DFT results

* hexagonal manganese gold aluminum carbide (Mn$_{4}$AuAlC$_{2}$) in P$\bar{6}$m2: r2SCAN R at λ = 450 nm 49 %, R at λ = 550 nm 51 %, R at λ = 633 nm 57 %, R at λ = 650 nm 58 %